First-principles data

Compound; Symmetry; System; Theory; Remark; Result
ordered GaSb0.5P0.5; I-42d; missing Sb atom (VSb), optimal growth conditions for forming the defect; r²SCAN with HSE06 band edges; further charges may be stable; formation energy with Fermi level at valence band top (charge -3) 5.96 eV
MgGeN2; Cm; Al-for-Ge substitution (AlGe), 2a site at x = 0.75, y = 0, z = 0.27, in equilibrium with the competing phases the host would decompose into; r²SCAN with HSE06 band edges; further charges may be stable; "formation energy with Fermi level at valence band top (charge 0) 1.32 eV; formation energy with Fermi level at valence band top (charge -1) 1.93 eV"